Computed values

r2SCAN meta-GGA predicts that a (101)-oriented surface of Co4YB4 [P42/nmc] (outermost layer half a layer of Y2B2, subsurface Co) has a mean of the two principal surface stresses (tension positive) of 3.5 N/m.